Calculated properties

[r2SCAN with spin–orbit coupling] RhP3 [Im-3] (remark: The undoped crystal's own electrons and holes change the coefficient by 10 μV/K or more up to 10²⁰ per cm³ at 300 K, up to 10²⁰ at 600 K and up to 10²⁰ at 900 K, and the second set's often at heavier doping and lower temperature too. Those values, of which some even have their sign reversed, hang on the overlap, and on giving electrons and holes the same relaxation time. r2SCAN can close a real gap. HSE06 gives these bands no gap): undoped carriers of each sign (300 K) = 9.6e+19 per cm³, undoped carriers of each sign (600 K) = 1.2e+20 per cm³, undoped carriers of each sign (900 K) = 1.6e+20 per cm³
[WC] AgGaSSe [I212121] (remark: doubtful: it includes the strain energy of another functional's geometry): formation energy = -0.46 eV per atom